Simulation summary

| Compound | Symmetry | System | Method | Result | experiment |
|---|---|---|---|---|---|
| NaInS2 | R-3m | - | PET-OMAD-S (machine-learned potential) | compression modulus 48 GPa | - |
| B1 TaC | - | +1% biaxial strain in the (001) plane | GGA-PBE | wavenumber of the lowest-lying optical phonon at the Brillouin zone centre (negative if imaginary) 505.5 1/cm | - |
| rock-salt TiN | - | +2.4% uniaxial strain along [001] | GGA-PBEsol | calculated band gap 0.00 eV | unstrained TiN (rock-salt (B1), Fm-3m): band gap = 0 eV (a metal, no gap) |
| 3C-SiC | - | -3.6% biaxial strain in the (001) plane | PBEsol on HSE06 bands+SOC | 300 K electron mobility averaged over x, y and z 2434 cm²/(V s); average electron mobility μe parallel to the strain plane at 300 K 2110 cm²/(V s); out-of-plane electron mobility at 300 K under in-plane strain 3081 cm²/(V s); μp at 300 K (isotropic average) 256.4 cm²/(V s); 300 K average hole mobility in the plane of the applied strain 277.6 cm²/(V s); μh,⊥ (⊥ to strained plane, T = 300 K) 214.0 cm²/(V s) | unstrained SiC (3C, F-43m): hole mobility = 40 cm²/(V s) (300 K, maximum); unstrained SiC (β, F-43m): electron mobility = 1000 cm²/(V s) (300 K, intrinsic) |
| Fe3S2Br5 | Imm2 | - | r2SCAN+U+rVV10 | largest local moment 3.73 μB; magnetic polarization J 0.00 T; energy gain of the FM state over the most stable alternative spin configuration -162 meV per magnetic atom | - |
| MgMnSbF7 | P1 | - | r2SCAN+rVV10 | volumetric mass density 4.34 g/cm3; formation energy with respect to competing phases 34 meV per atom | - |
| ScIrF6 | Fm-3m | - | r²SCAN | net magnetization 0.00 μ_B/atom | - |
| ordered Hf0.25Zr0.25Ti0.5Ge | P2/m | 2 + 2 superlattice | TPSS | N(E) within ~0.4 eV of EF 0.507 states/eV per atom | - |
| TaVSe5 | Pm | - | GGA-PBE | N(E) within ~0.2 eV of EF 0.694 states/eV per atom; spin polarization near the Fermi level 39.60 %; highest spin moment of any atom 1.051 μB | - |
| SrGa2S4 | I-4 | - | r2SCAN+rVV10 | volumetric mass density 3.53 g/cm3; formation energy with respect to competing phases 60 meV per atom; cohesive energy Ec 4.23 eV atom⁻¹ | - |
| Li2CN2 | I4/mmm | +3% biaxial strain in the (001) plane | PET-MAD-S 1.6 (machine-learned potential) | elastic strain energy 4.203 meV per atom; mean in-plane normal stress in the tension-positive convention 1.876 GPa | - |
| Li8Sb2O8(O2) | P-1 | - | r²SCAN | volumetric mass density 3.98 g/cm3; formation energy with respect to competing phases 57 meV per atom; cohesive energy Ec 4.18 eV atom⁻¹ | - |